Computed values

Crystal & Symmetry & Theory & Result \\
\hline
BaScAlB2O7 & R3 & DFT (PBE) & volume of the unit cell (hexagonal axes) 594.5 Å³; number of atoms in the cell 36; volume per atom 16.51 Å³ \\
Mg4CuGa & C2/c & r2SCAN meta-GGA & volume of the unit cell 462.7 Å³; number of formula units Z 4; volume per atom 19.28 Å³ \\
Zr3VC4 & Cmmm & DFT (PBEsol) & volume of the unit cell (16 atoms) 187.3 Å³ \\
BaSrInTaO6 & I4/mmm & DFT (PBE) & volume of the unit cell 582.1 Å³; number of formula units Z 4 \\
TiW4 & R-3m & TM & volume of the unit cell (hexagonal axes) 236.7 Å³; number of formula units Z 3; volume per atom 15.78 Å³ \\
Ba3Ti2S6 & I4/mmm & MACE-MPA-0 (machine-learned potential) & volume of the unit cell 572.8 Å³; number of atoms in the cell 22 \\
NaSr2Ir6B6 & Fddd & r2SCAN meta-GGA & volume of the unit cell (120 atoms) 1795 Å³ \\
MnSiN2 & Pna21 & DFT (PBEsol) & volume of the unit cell (16 atoms) 166.1 Å³ \\
In3Al4P7 & R3m & GFN1-xTB (tight binding) & volume of the unit cell (hexagonal axes, Z = 3) 986.8 Å³ \\
Ca4Mg6Zn3In & P1 & PET-MAD-S 1.6 (machine-learned potential) & volume of the unit cell (Z = 1) 350.1 Å³ \\
LiZrCl4 & P2/m & HSE06+D3 & volume of the unit cell (Z = 2) 255.4 Å³ \\
YInGaP3 & C2/m & DFT (PBE) & volume of the unit cell 504.1 Å³; number of formula units Z 4 \\